Compound & Space group & Theory & Result \\
\hline
orthorhombic Mn3Ni5 intermetallic & Cmmm, No. 65 & r²SCAN & elastic stiffness C44 132 GPa; elastic stiffness C55 142 GPa; elastic stiffness C66 137 GPa \\
rhombohedral yttrium indium titanium selenide (Y3In3TiSe8) & R-3m, No. 166 & r2SCAN+rVV10 & principal component of the electric field gradient at the titanium site -1.29 ×10²¹ V/m²; Ti-site field-gradient asymmetry parameter 0.00; absolute value of the nuclear quadrupole coupling constant of titanium 7.72 MHz; frequency of the uppermost Ti NQR line 1.65 MHz \\
V6Ga2C & Immm & r²SCAN & volume 12.7 A^3/atom \\
Li2SmErSe4 & P2/m & r2SCAN shifted to the HSE06 gap & refractive index at 589 nm normal to the bc plane 2.56; refractive index n along [010] at λ = 589 nm 2.72; refractive index nc at 589 nm 2.72 \\